DFT results

When HNpO [#166] is calculated with r²SCAN, the spacing between the uppermost valence band and the next one of like spin is 0.00 eV. We ran r2SCAN+U on FeO6Sc2V [#1] and found that its spacing between the uppermost valence band and the next one of like spin is 0.32 eV. We ran r2SCAN+U on BiNaNiO4 [#74] and found that its spacing between the uppermost valence band and the next one of like spin is 0.27 eV. We ran r²SCAN on CrNdS3 [#62] and found that its spacing between the uppermost valence band and the next one of like spin is 0.00 eV.